First-principles data

orthorhombic SrY<sub>2</sub>Se<sub>4</sub> in Cmcm
functional: r2SCAN+rVV10
isochoric heat capacity (50 K): 67.9 J/(mol K)
isochoric heat capacity (100 K): 128.1 J/(mol K)
isochoric heat capacity (200 K): 160.3 J/(mol K)
isochoric heat capacity (298 K): 168.0 J/(mol K)
isochoric heat capacity (600 K): 172.9 J/(mol K)
isochoric heat capacity (1000 K): 174.3 J/(mol K)

tetragonal V<sub>4</sub>WMo<sub>5</sub> in P4/mmm
functional: DFT-r2SCAN
energy above hull: 12 meV/atom
cohesive energy: 5.60 eV/atom
states at Fermi level: 0.55 per eV per atom
unenhanced Sommerfeld coefficient: 12.9 mJ/(mol K²)
density: 9.86 g/cm³
formation energy with spin-orbit coupling: -0.115 eV/atom

cubic CaPt<sub>4</sub>In in F-43m
functional: DFT-r2SCAN
energy above hull: 41 meV/atom
cohesive energy: 5.27 eV/atom
states at Fermi level: 0.35 per eV per atom
unenhanced Sommerfeld coefficient: 4.92 mJ/(mol K²)
density: 14.19 g/cm³
formation energy with spin-orbit coupling: -0.704 eV/atom

rhombohedral Y<sub>2</sub>AsS in R-3m
functional: DFT-r2SCAN
energy above hull: 2 meV/atom
cohesive energy: 5.59 eV/atom
states at Fermi level: 0.30 per eV per atom
unenhanced Sommerfeld coefficient: 2.88 mJ/(mol K²)
density: 5.16 g/cm³

orthorhombic Ca<sub>2</sub>Co<sub>2</sub>SiN in Immm, (010) plane strained biaxially by -0.5%
functional: PBEsol+DMFT
electronic heat capacity coefficient γ: 11.220 mJ/(mol K²)

Ca3Pd5In6 in Pmmn
functional: DFT-r2SCAN
energy above hull: 24 meV/atom
cohesive energy: 3.63 eV/atom
states at Fermi level: 0.49 per eV per atom
unenhanced Sommerfeld coefficient: 16.2 mJ/(mol K²)
density: 7.41 g/cm³

tetragonal CeNiAs<sub>2</sub> in I4/mmm
functional: DFT-r2SCAN
energy above hull: 47 meV/atom
cohesive energy: 4.57 eV/atom
states at Fermi level: 1.00 per eV per atom
unenhanced Sommerfeld coefficient: 9.48 mJ/(mol K²)
density: 7.49 g/cm³

orthorhombic Nb<sub>12</sub>Ga<sub>3</sub>Si in Pmmm
functional: DFT-r2SCAN
energy above hull: 63 meV/atom
cohesive energy: 5.93 eV/atom
states at Fermi level: 1.42 per eV per atom
unenhanced Sommerfeld coefficient: 53.6 mJ/(mol K²)
density: 8.24 g/cm³

hexagonal ScNb<sub>4</sub>Te<sub>8</sub> in P6<sub>3</sub>/mmc
functional: r2SCAN+rVV10
energy above hull: 0.0 meV/atom
cohesive energy: 4.68 eV/atom
states at Fermi level: 0.41 per eV per atom
unenhanced Sommerfeld coefficient: 12.5 mJ/(mol K²)
density: 6.92 g/cm³
formation energy with spin-orbit coupling: -0.721 eV/atom

hexagonal Hf<sub>6</sub>CoBi<sub>2</sub> in P-62m
functional: a learned potential, harmonic, on a structure that the potential relaxed and DFT didn't
ratio of the lowest phonon gap's upper edge to its lower (1 if there is no gap) by a learned potential: 1.07
zero-point energy by a learned potential: 21.6 meV per atom
vibrational entropy at 298 K by a learned potential: 374.4 J/(mol K)

Ca2PdH6 in I4/mmm
functional: DFT-r2SCAN
energy above hull: 0.0 meV/atom
cohesive energy: 3.05 eV/atom
states at Fermi level: 0.07 per eV per atom
unenhanced Sommerfeld coefficient: 1.44 mJ/(mol K²)
density: 3.57 g/cm³

cubic Hf<sub>3</sub>TiCN<sub>3</sub> in Pm-3m
functional: DFT-PBEsol
lowest optical phonon at the zone centre (negative if imaginary): 151.7 cm⁻¹
mean linear thermal expansion coefficient at 300 K: 6.171 10⁻⁶/K
mean Grüneisen parameter at 300 K: 1.795
heat capacity at constant pressure at 300 K: 156.88 J/(mol K)
entropy at 298.15 K: 158.64 J/(mol K)